{"formula": "C2H3CuN4S", "sg": "P2_1/c, No. 14", "xc": "r2SCAN+rVV10", "cell volume V (Z = 4) [Å³]": 451.0}
{"formula": "PbCdTe2", "sg": "R3m, No. 160", "xc": "PBE+D3(BJ)", "cell volume V (hexagonal axes, Z = 3) [Å³]": 444.8}
{"formula": "Mn3Fe4Co2Ni", "sg": "Pmmm, No. 47", "xc": "PBEsol", "remark": "doubtful", "cell volume V (Z = 1) [Å³]": 103.7, "volume per atom [Å³]": 10.37}
{"formula": "Sc5NiAg4", "sg": "P4/mmm, No. 123", "xc": "PBEsol", "cell volume V (Z = 1) [Å³]": 184.8}
{"formula": "Fe2Pt2Ni3", "sg": "Cmmm, No. 65", "xc": "r2SCAN", "cell volume V (Z = 2) [Å³]": 176.9, "volume per atom [Å³]": 12.64}
{"formula": "Ta3Te5", "sg": "C2/m, No. 12", "xc": "r2SCAN+rVV10", "cell volume V [Å³]": 1692, "number of atoms in the cell": 64}
{"formula": "ordered YGa1.5Al1.5B4O12", "sg": "P1, No. 1", "xc": "r2SCAN", "cell volume V (40 atoms) [Å³]": 371.6}
{"formula": "kesterite CuAgZnSnS4", "xc": "CHGNet 0.3.0 (machine-learned potential)", "cell volume V (16 atoms) [Å³]": 350.2}
{"formula": "V2PBr", "sg": "Amm2", "xc": "PBE", "cell volume V (8 atoms) [Å³]": 144.5}
{"formula": "potassium chloride", "xc": "PBEsol", "cell volume V [Å³]": 241.0, "number of atoms in the cell": 8}
{"formula": "RbNaAuBi", "sg": "Ama2, No. 40", "xc": "LDA", "cell volume V (Z = 4) [Å³]": 494.4}
{"formula": "MnCo2Al", "sg": "Fm-3m, No. 225", "xc": "HSE12", "remark": "doubtful", "cell volume V (Z = 4) [Å³]": 220.3}
{"formula": "Zr2Sn", "sg": "I4/mcm, No. 140", "xc": "LDA", "cell volume V [Å³]": 261.3, "number of atoms in the cell": 12, "volume per atom [Å³]": 21.78}
{"formula": "La4Ge4Br", "sg": "I-4m2, No. 119", "xc": "r2SCAN+rVV10", "cell volume V [Å³]": 501.8, "number of atoms in the cell": 18, "volume per atom [Å³]": 27.88}
{"formula": "B2 TiCo", "xc": "PBEsol", "cell volume V (Z = 1) [Å³]": 25.49}
{"formula": "gallium oxyhydroxide", "sg": "Cm, No. 8", "xc": "r2SCAN", "cell volume V (24 atoms) [Å³]": 193.0}